DFT results

film of VN (100) on LaOF (001)
functional: r2SCAN+rVV10
remark: this method failed a lab check: work of separation
separation work: 0.99 J/m²

ScAl2N3 in I-4m2, -1.5% uniaxial strain along [100]
functional: RS-DDH
calculated bandgap energy: 3.82 eV

AlCl3 in C2/m
functional: r2SCAN+rVV10
average atomic basin volume of aluminum from Bader analysis: 4.1 Å^3
average atomic basin volume of chlorine from Bader analysis: 28.0 Å^3

Ge/AlxGa1−xAs (x = 0.4375) heterojunction (substrate: GaAs(110))
functional: HSE06+SOC
valence-band offset (first layer minus the second layer): 0.876 eV
calculated band gap Eg of the first layer: 0.711 eV
calculated band gap Eg of the second layer: 1.921 eV